First-principles data

formula; space group; case; method; result
Sc3MnS4; No. 221; -; hybrid DFT (HSE06); "DOS within ~0.4 eV of E_F 0.298 states/eV per atom; spin polarization near the Fermi level -37.96 %; largest atomic spin magnetic moment 4.362 μB"
Mg4ZnSe5; R3m; Cu on Zn's site; r2SCAN+rVV10, against HSE06's band edges; "acceptor ionisation energy (E_A − E_V) 1.79 eV; distance of the deepest charge transition level from the closer band edge 1.26 eV"
Ni3Pt4Sb; No. 139; -; DFT (r2SCAN); "average Bader volume of Ni 10.2 Å^3; average Bader volume of Pt 17.0 Å^3; average Bader volume of Sb 15.2 Å^3"
CeBr2; No. 160; -; r2SCAN+rVV10; m_e* (∥ ab) 38 m0